Simulation summary

- Ba₄IrS₆ in R3̄c, no. 167: AM05 cell volume (hexagonal axes) 1757 Å³, number of atoms in the cell 66
- MnAu2 in I4/mmm: vdW-DF-cx cell volume 96.90 Å³, number of atoms in the cell 6
- Cu₂AuAlSe₄ in I4̄2m, no. 121: r²SCAN cell volume (16 atoms) 354.7 Å³
- KNa2Cu3P2 in R-3m: Hartree-Fock cell volume (hexagonal axes, Z = 3) 560.8 Å³
- Ge3PbC4 in Pm: PET-OMAD-S (machine-learned potential) cell volume 116.2 Å³, number of formula units Z 1
- ZrH₂I₂Br₂ in C2/m, no. 12: r²SCAN+rVV10 cell volume (Z = 2) 398.4 Å³
- Au₃AgBi₂ in I4/mmm, no. 139: HSE cell volume (12 atoms) 289.7 Å³
- ZnCdS₂O₈ in Amm2, no. 38: GGA-PBEsol cell volume 284.2 Å³, number of formula units Z 2, volume per atom 11.84 Å³
- CaRhSi2 in Cmcm: GGA-PBEsol cell volume 285.1 Å³, number of formula units Z 4
- Sr₂FeO₃Br in P4/nmm, no. 129: r²SCAN+U+rVV10 cell volume (Z = 2) 233.9 Å³
- Ni3Ge in I4/mmm: r²SCAN cell volume 88.32 Å³, number of atoms in the cell 8
- KMg₅Ga₃ in Cmcm, no. 63: r²SCAN cell volume 896.8 Å³, number of formula units Z 4, volume per atom 24.91 Å³
- SbH₄Br in P4/nmm, no. 129: HSE06+D3 cell volume 183.8 Å³, number of atoms in the cell 12
- KLiCu₂Br₄ in I222, no. 23: MS-PBEl cell volume 502.4 Å³, number of formula units Z 2
- Y₄Ir₃Ge in Pmm2, no. 25: r²SCAN cell volume (Z = 1) 175.0 Å³
- Nb2CrSi6 in C222: GGA-PBEsol cell volume 243.8 Å³, number of formula units Z 2
- orthorhombic LiGaSe₂: BLYP cell volume 406.1 Å³, number of atoms in the cell 16
- AgLiWO₄ in I4̄, no. 82: r²SCAN cell volume (14 atoms) 221.3 Å³
- CoIn₄ in Im3̄m, no. 229: HSE cell volume 235.5 Å³, number of formula units Z 2
- Rb2CO3 in P21/c: PET-MAD (a learned potential that was trained on r²SCAN), at its own relaxed structure and not DFT's cell volume (24 atoms) 434.6 Å³
- Y₂Te₂S in Pnma, no. 62: r²SCAN+rVV10 cell volume (Z = 4) 535.2 Å³
- AuBiSeTe in R3m, no. 160: GGA-PBEsol cell volume (hexagonal axes, 12 atoms) 375.8 Å³, volume per atom 31.32 Å³
- Mn₃Fe₂Co₂ in R3̄m, no. 166: MACE-MPA-0 (machine-learned potential) cell volume (hexagonal axes, 21 atoms) 224.5 Å³
- LuNi₂B₂C in I4/mmm, no. 139: rev-vdW-DF2 cell volume (12 atoms) 125.6 Å³